Computed values

crystal; symmetry; functional; result
MgBi2; #139; r2SCAN+rVV10; "E_above_hull 142 meV/atom; atomization energy per atom 2.33 eV per atom; DOS at E_F 0.42 per eV per atom; band value of the electronic specific heat coefficient 2.97 mJ/(mol K²); crystallographic density D_x 8.56 g/cm³; formation energy per atom including spin-orbit coupling -0.024 eV per atom"
Zr10Al3Sb3; #189; r²SCAN; "E_above_hull 29 meV/atom; atomization energy per atom 5.36 eV per atom; DOS at E_F 0.46 per eV per atom; band value of the electronic specific heat coefficient 17.1 mJ/(mol K²); crystallographic density D_x 6.50 g/cm³; formation energy per atom including spin-orbit coupling -0.650 eV per atom"
Sc5Ir4Au; P4/mmm; r²SCAN; "E_above_hull 0.0 meV/atom; atomization energy per atom 6.28 eV per atom; DOS at E_F 0.28 per eV per atom; band value of the electronic specific heat coefficient 6.6 mJ/(mol K²); crystallographic density D_x 11.54 g/cm³; formation energy per atom including spin-orbit coupling -1.065 eV per atom"
Mg15Zr; #187; r²SCAN; "E_above_hull 21 meV/atom; atomization energy per atom 1.94 eV per atom; DOS at E_F 0.42 per eV per atom; band value of the electronic specific heat coefficient 16.0 mJ/(mol K²); crystallographic density D_x 2.10 g/cm³"